Within r²SCAN+rVV10, Pb2PdBr6 in P21/c is found to have a unit-cell volume of 523.3 Å³, a number of atoms in the cell of 18 and a volume per atom of 29.07 Å³.

Within r²SCAN+rVV10, LiCd2InTe4 in I-42m is found to have a unit cell volume of 542.6 Å³, a number of atoms in the cell of 16 and a volume per atom of 33.91 Å³.

Within DFT (PBEsol), Pb3ZrTi2O9 in Pm is found to have a unit cell volume (Z = 1) of 197.4 Å³ and a volume per atom of 13.16 Å³.

CuSn2SbBr8 in P4mm was studied in rev-vdW-DF2, where its volume of the unit cell (Z = 1) equals 384.3 Å³ and its volume per atom equals 32.03 Å³.

Within r2SCAN meta-GGA, ZrMoCN in R3m is found to have a cell volume (hexagonal axes) of 136.0 Å³ and a number of formula units Z of 3.

Within rSCAN, MgCdNF in P3m1 is found to have a unit-cell volume (Z = 1) of 60.34 Å³.

Within HSE06 hybrid DFT, Hf2PtSi2 in Immm is found to have a volume of the conventional unit cell (Z = 2) of 164.8 Å³.

Within r²SCAN+U, Co3O4 (cobalt(II,III) oxide) in Fd-3m is found to have a cell volume V (56 atoms) of 528.6 Å³.

Sm2MgRh2 in Immm was studied in r2SCAN meta-GGA, where its volume of the conventional unit cell (10 atoms) equals 216.2 Å³ and its volume per atom equals 21.62 Å³.

Cu2Ta3NbO11 in Cc was studied in r²SCAN+U, where its volume of the unit cell equals 837.8 Å³ and its number of formula units Z equals 4.

Rb2TiCl4Br2 in I4/mmm was studied in SevenNet-0+D3(BJ) (machine-learned potential), where its volume of the conventional unit cell (Z = 2) equals 520.4 Å³.

Within MACE-MPA-0 (machine-learned potential), Co2Ag3Cu3 in Amm2 is found to have a unit cell volume (Z = 2) of 225.5 Å³.

InIrO in P-3 was studied in r2SCAN meta-GGA, where its unit cell volume equals 537.1 Å³ and its number of formula units Z equals 12.

Cr3Co4 in I4/mmm was studied in r2SCAN meta-GGA, where its unit-cell volume equals 158.4 Å³ and its number of formula units Z equals 2.

B1 lead selenide was studied in DFT (PBE), where its cell volume V (8 atoms) equals 242.5 Å³.

MnBr2 in P-3 was studied in r²SCAN+U+rVV10, where its volume of the conventional unit cell equals 556.3 Å³, its number of formula units Z equals 7 and its volume per atom equals 26.49 Å³.

Rb2AuCuSe2 in C2/m was studied in PET-OMAD-S (machine-learned potential), where its unit cell volume (Z = 2) equals 400.7 Å³.

Within PBE+D3(BJ), wurtzite MgO in P63mc is found to have a unit-cell volume of 47.47 Å³, a number of formula units Z of 2 and a volume per atom of 11.87 Å³.

SnSeTe in P-3m1 was studied in vdW-DF-cx, where its unit cell volume (6 atoms) equals 176.1 Å³.

Ba8Sr7Bi8In8IrO48 in P1 was studied in DFT (PBEsol), where its unit cell volume (80 atoms) equals 1190 Å³.

rock-salt CdTe in Fm-3m was studied in r2SCAN meta-GGA, where its conventional cell volume equals 223.6 Å³ and its number of formula units Z equals 4.

Within r2SCAN meta-GGA, PaBC in Cmcm is found to have a volume of the unit cell (Z = 4) of 153.0 Å³.

Li2In2SiGe3O12 in P1 was studied in DFT (PBE), where its unit cell volume equals 247.9 Å³ and its number of atoms in the cell equals 20.

Within DFT (PBEsol), SrMgOS in R3m is found to have a cell volume V (hexagonal axes, Z = 3) of 207.9 Å³.

Within r2SCAN meta-GGA, Sn2Pb2HgS5 in Cm is found to have a cell volume V of 501.2 Å³ and a number of formula units Z of 2.

NaCl-type ytterbium monoselenide was studied in rVV10, where its unit-cell volume equals 202.6 Å³ and its number of atoms in the cell equals 8.

Cs2Mg2SnTe4 in C2/m was studied in PBEsol+U, where its cell volume V equals 663.9 Å³ and its number of formula units Z equals 2.

corundum-type vanadium sesquioxide in R-3c was studied in r2SCAN meta-GGA, where its conventional cell volume (hexagonal axes) equals 301.7 Å³ and its number of atoms in the cell equals 30.

Within r2SCAN meta-GGA, VNi6Al in P4/mmm is found to have a unit cell volume of 86.96 Å³ and a number of formula units Z of 1.

Within DFT-LDA, In5P4Sb in Imm2 is found to have a cell volume V of 529.3 Å³ and a number of formula units Z of 2.

B19 TiPd in Pmma was studied in r2SCAN meta-GGA, where its cell volume V (Z = 2) equals 61.92 Å³.

Within DFT (PBEsol), W3GeSi5 in Fmm2 is found to have a unit cell volume of 490.2 Å³ and a number of atoms in the cell of 36.